- Ga2B2N2SbAs (space group Cm): PET-OMat-S (machine-learned potential) cell volume V 229.3 Å³, number of atoms in the cell 16, volume per atom 14.33 Å³
- AlGa2As3 (space group Imm2, No. 44): GFN1-xTB (tight binding) volume of the conventional unit cell 278.5 Å³, number of formula units Z 2, volume per atom 23.21 Å³
- Cu4Pt3 (space group I4/mmm, No. 139): GGA-PBEsol unit-cell volume (Z = 2) 181.3 Å³, volume per atom 12.95 Å³
- K3PrTb2Te6 (space group C2/m): r2SCAN+rVV10 unit cell volume 859.9 Å³, number of atoms in the cell 24, volume per atom 35.83 Å³
- AuV (space group P4/nmm, No. 129): r²SCAN unit-cell volume (4 atoms) 61.93 Å³
- B2NP (space group C2/m, No. 12): rVV10 unit cell volume 203.6 Å³, number of formula units Z 4
- ZrHfSrBaO6 (space group F-43m, No. 216): MACE-MPA-0 (machine-learned potential) unit-cell volume 592.7 Å³, number of atoms in the cell 40, volume per atom 14.82 Å³
- ZrCo2Si2 (space group I4/mmm, No. 139): GGA-PBEsol cell volume (10 atoms) 132.2 Å³
- Nb2SeS2 (space group P21/c): r2SCAN+rVV10 conventional cell volume 754.8 Å³, number of atoms in the cell 40, volume per atom 18.87 Å³
- SrBa2Br6 (space group P-62m, No. 189): SevenNet-l3i5 (machine-learned potential) cell volume V (9 atoms) 302.7 Å³, volume per atom 33.64 Å³
- CuNiCo (space group P3m1, No. 156): GGA-PBEsol unit cell volume 32.26 Å³, number of formula units Z 1
- NdKTe4 (space group P4/nbm, No. 125): r2SCAN+rVV10 unit cell volume (12 atoms) 416.0 Å³, volume per atom 34.67 Å³
- Au3LiS2 (space group Cccm, No. 66): r2SCAN+rVV10 cell volume 520.6 Å³, number of formula units Z 4, volume per atom 21.69 Å³
- Mg6HgTe7 (space group R3m): LDA cell volume V (hexagonal axes) 1387 Å³, number of atoms in the cell 42
- AlCu2Ru (space group F-43m, No. 216): WC conventional cell volume (16 atoms) 201.0 Å³, volume per atom 12.56 Å³
- Cd3Ag2Au4 (space group C2/m, No. 12): r²SCAN unit cell volume 334.8 Å³, number of formula units Z 2
- Ti2BaNaO6 (space group P4/mmm, No. 123): HSE volume of the unit cell 120.4 Å³, number of formula units Z 1, volume per atom 12.04 Å³
- SnZr2WS8 (space group P3m1): GFN1-xTB (tight binding) (remark: doubtful: it relaxed to a cell whose proportions differ from the given one's by over 8%) volume of the unit cell 229.9 Å³, number of formula units Z 1
- AlLa2Si (space group Pmc21, No. 26): r2SCAN+SOC cell volume V 220.6 Å³, number of atoms in the cell 8, volume per atom 27.57 Å³
- manganese selenate (MnSeO4) (space group Cmcm, No. 63): MACE-MPA-0 (machine-learned potential) (remark: not the ground state) volume of the unit cell 340.9 Å³, number of atoms in the cell 24, volume per atom 14.20 Å³
- CuRu3V2 (space group P4/mmm, No. 123): AM05 conventional cell volume 77.12 Å³, number of formula units Z 1
- NbVO4 (space group Pmn21, No. 31): GGA-PBE (remark: doubtful) conventional cell volume 135.4 Å³, number of atoms in the cell 12
- CdCaRb2F6 (space group Fm-3m, No. 225): r²SCAN cell volume (40 atoms) 696.2 Å³, volume per atom 17.41 Å³
- Zr4Se7S (space group P3m1): r2SCAN+rVV10 unit-cell volume 303.8 Å³, number of atoms in the cell 12